{"compound": "SnZn5Sr2", "space_group": "Cmcm, no. 63", "method": "DFT-r2SCAN", "worst-axis ρ_0λ [×10⁻¹⁶ Ω m²]": 28.9}
{"compound": "ZnFe8Nb3", "space_group": "R3m, no. 160", "method": "DFT-r2SCAN", "shear modulus [GPa]": 91.3, "tensile modulus [GPa]": 229, "Poisson's ratio ν": 0.26, "theoretical density [g/cm³]": 8.23, "bulk modulus of elasticity [GPa]": 157, "universal anisotropy index A^U": 0.23}
{"compound": "Pd5Sr4As5", "space_group": "Cmcm, no. 63", "method": "DFT-r2SCAN", "Bader volume averaged over Sr sites [Å3]": 18.6, "Bader volume averaged over Pd sites [Å3]": 22.7, "Bader volume averaged over As sites [Å3]": 24.3}
{"compound": "Au3NiBa8", "space_group": "C222, no. 21", "method": "DFT-r2SCAN", "worst-axis ρ_0λ [×10⁻¹⁶ Ω m²]": 41.3}
{"compound": "double perovskite CaSr2TeO6 (10-1)", "system": "top layer O, then O and O", "method": "DFT-r2SCAN", "change in distance of the outermost O atoms from the slab midplane on relaxation [Å]": -0.32}
{"compound": "CuTbS2", "space_group": "P21/c, no. 14", "method": "DFT-HSE06", "remark": "4f levels left out", "calculated direct band gap [eV]": 2.17}
{"compound": "Pt2TaMg (110)", "space_group": "P4/mmm, no. 123", "system": "6.1 Å thick film", "method": "DFT-PBEsol", "vacuum work function [eV]": 4.4}
{"compound": "Cr3CoN", "space_group": "Cmcm", "method": "DFT-r2SCAN", "g(E_F) [per eV per atom]": 0.68}
{"compound": "Si0.89B0.11O0.56N0.92 glass", "method": "r2SCAN+rVV10", "remark": "a learned potential made the glass", "density (d) [g/cm³]": 2.817, "tensile modulus [GPa]": 188.298, "cation coordination number (mean)": 3.932, "average distance between bonded atoms [Å]": 1.685, "formation energy per atom [eV atom⁻¹]": -1.657}
{"compound": "IrAg2CuAl4", "space_group": "P3m1", "system": "+1.6% uniaxial strain along [11-20], other dimensions held", "method": "DFT-r2SCAN", "remark": "without LO-TO splitting", "highest-frequency Γ mode without LO–TO splitting [cm-1]": 368}
{"compound": "Hg2P3Cl", "space_group": "C2/c, no. 15", "method": "DFT-r2SCAN", "V/N [Å³ per atom]": 22}
{"compound": "Bi4Se5S", "space_group": "C2/m", "method": "r2SCAN+SOC", "remark": "The undoped crystal's own electrons and holes change the coefficient by 10 μV/K or more up to 10²⁰ per cm³ at 300 K, up to 10²¹ at 600 K and up to 10²¹ at 900 K, and the second set's often at heavier doping and lower temperature too. Those values, of which some even have their sign reversed, hang on the overlap, and on giving electrons and holes the same relaxation time. r2SCAN can close a real gap. HSE06 gives these bands a gap of 0.07 eV", "intrinsic S at 300 K [μV K⁻¹]": -26, "intrinsic S at 600 K [μV K⁻¹]": -65, "intrinsic S at 900 K [μV K⁻¹]": -74}
{"compound": "KC2O4N5·2H2O", "space_group": "P1, no. 1", "method": "r2SCAN+rVV10", "electron effective mass at 3° from the b axis [m₀]": 2.2, "effective electron mass at 31° to the [10−1] direction [m₀]": 29, "effective electron mass at 13° to the [101] direction [m₀]": 30}
{"compound": "GaNi12Hf3", "space_group": "P4/mmm, no. 123", "method": "DFT-r2SCAN", "average Bader charge of Hf [e]": 1.59, "average Bader charge of Ni [e]": -0.44, "average Bader charge of Ga [e]": 0.44}
{"compound": "SrAs2O6", "space_group": "P-31m", "system": "C on O's site, in the growth that favours it most", "method": "r2SCAN with HSE06 band edges", "remark": "further charges may be stable", "ΔE_f(q = +1) with the Fermi energy at the VBM [eV]": 2.73, "ΔE_f(q = 0) with the Fermi energy at the VBM [eV]": 5.67}
{"compound": "Li4Sc3NpTe8", "space_group": "R-3m", "method": "r2SCAN+rVV10 shifted to the HSE06 gap", "calculated absorption onset relative to the band gap [eV]": 0.22, "threshold energy for direct absorption of 10 per micrometer [eV]": 1.76, "direct contribution to the absorption coefficient at 589 nm [per μm]": 14, "theoretical maximum power conversion efficiency of a 0.5 μm thick solar cell from direct absorption [%]": 25.6}
{"compound": "sulfur(IV) oxide", "space_group": "P21, no. 4", "method": "LAK", "calculated minimum direct band gap [eV]": 3.668}
{"compound": "AgYO2", "space_group": "P2/c, no. 13", "system": "wavelength: 193", "method": "HSE06 with independent particles", "absorption coefficient α at λ = 193 nm from the HSE06 band structure [per μm]": 57.71, "ion-clamped IPA dielectric constant computed on HSE06 bands": 4.18, "constringence from HSE06 hybrid-functional bands": 20.3}
{"compound": "Ga2Mg2CaBa", "space_group": "P-3m1, no. 164", "method": "DFT-r2SCAN", "incompressibility [GPa]": 34}
{"compound": "GaNi3La", "space_group": "Imma, no. 74", "method": "DFT-r2SCAN", "plasma energy [eV]": 2.57, "RMS Fermi velocity [×10⁵ m/s]": 2.82, "resistivity–mean free path product (ρλ) [×10⁻¹⁶ Ω m²]": 23.3, "lowest free-carrier plasma energy [eV]": 2.35, "maximum plasma energy ħω_p [eV]": 2.83, "ρ_0λ along the best axis [×10⁻¹⁶ Ω m²]": 21.0}
{"compound": "Pm-3m LaAlO3(110), distorted by relaxation, on P42/mnm IrO2(100)", "method": "r2SCAN+rVV10", "remark": "this method missed its lab check", "film-normal component of the film material's bulk static dielectric tensor": 29.5, "optical permittivity ε_opt of the film material (bulk crystal, along the film normal)": 4.48}
{"compound": "RuO2 (110)–1L-SnS2 interface", "method": "r2SCAN+rVV10", "unrelaxed work of separation W_sep [J/m^2]": 0.335, "monolayer–substrate separation [Å]": 2.40, "contact work function [eV]": 5.51, "shift of the vacuum level caused by the 2D overlayer [eV]": 0.0691}
{"compound": "AlCuNiSc", "space_group": "P-3m1, no. 164", "method": "DFT (LDA)", "electronic DOS in a window of about ±0.2 eV centered on the Fermi energy [states/eV per atom]": 0.627}
{"compound": "Sn2CaSe3", "space_group": "Immm, no. 71", "method": "DFT-HSE06", "calculated band gap E_g [eV]": 0.8}